First-principles data

Crystal & Space group & Functional & Remark & Result \\
\hline
LaPd₂Sb₂Sr & P3̄m1 & r2SCAN+rVV10 & - & volume of the conventional unit cell 156.5 Å³; number of atoms in the cell 6 \\
Ni₃RuSi₂ & P4mm & MACE-MPA-0 (machine-learned potential) & - & volume of the unit cell (Z = 1) 70.77 Å³ \\
Cl₅GaSn & Immm & DFT-r2SCAN & - & volume of the unit cell 391.7 Å³; number of formula units Z 2 \\
W2VSi6 & Fmmm & DFT-r2SCAN & - & unit cell volume 473.7 Å³; number of atoms in the cell 36; volume per atom 13.16 Å³ \\
CoGa₃Ti₂ & P6₃/mmc & r2SCAN+rVV10 & - & unit cell volume (Z = 2) 170.7 Å³ \\
HoGa2 & Fd-3m & DFT-PBEsol & - & volume of the unit cell 449.0 Å³; number of formula units Z 8 \\
SrFe2As4 & Fddd & DFT-PBE & - & volume of the conventional unit cell 1160 Å³; number of formula units Z 8 \\
S₃Sn₂Sr & C2/m & DFT-PBEsol & - & cell volume 298.9 Å³; number of formula units Z 2 \\
HfO₆VW & P312 & DFT-PBEsol & not the ground state & conventional cell volume 97.91 Å³; number of formula units Z 1; volume per atom 10.88 Å³ \\
body-centered cubic Ru & - & MACE-MPA-0 (machine-learned potential) & - & unit cell volume 28.92 Å³; number of atoms in the cell 2 \\
TaPtSi & Pnma & DFT-r2SCAN & - & cell volume V 181.0 Å³; number of formula units Z 4 \\
AsIn₄PSb₂ & I4̄ & DFT-PBEsol & - & unit cell volume (16 atoms) 486.8 Å³ \\
Cd₈SSe₇ & F4̄3m & DFT-HSE06 & - & cell volume 1823 Å³; number of formula units Z 4 \\
Co₇NiSi₈ & R3 & rSCAN & - & unit cell volume (hexagonal axes) 508.8 Å³; number of atoms in the cell 48 \\
β-Li₃N & P6₃/mmc & r2SCAN+rVV10 & - & conventional cell volume 66.96 Å³; number of formula units Z 2 \\
Ru₂Ti & I4₁/amd & PET-MAD-S 1.6 (machine-learned potential) & - & unit-cell volume 343.8 Å³; number of formula units Z 8 \\
FO₁₂Sn₅V₃ & P6₃/m & DFT-r2SCAN & - & volume of the unit cell 666.5 Å³; number of atoms in the cell 42; volume per atom 15.87 Å³ \\
AlAsNV & P3m1 & DFT-r2SCAN & - & cell volume V (4 atoms) 65.38 Å³ \\
Hf₂Si₃Te & Cmcm & r2SCAN+rVV10 & - & conventional cell volume (Z = 4) 459.6 Å³ \\
AgScSe2 & R-3m & DFT-r2SCAN & - & unit-cell volume (hexagonal axes) 1100 Å³; number of atoms in the cell 48 \\
KSe₈ & I4̄m2 & rev-vdW-DF2 & doubtful: it relaxed to a cell whose proportions differ from the given one's by over 8% & volume of the unit cell 601.4 Å³; number of atoms in the cell 18 \\
Heusler Pd₂SnTi & - & DFT-PBEsol & - & unit cell volume (Z = 4) 259.5 Å³ \\
FeIrSi₂ & P4/mmm & DFT-PBEsol & - & cell volume V (4 atoms) 47.30 Å³ \\
zincblende AlP & F4̄3m & OFR2 & - & unit-cell volume 163.5 Å³; number of formula units Z 4 \\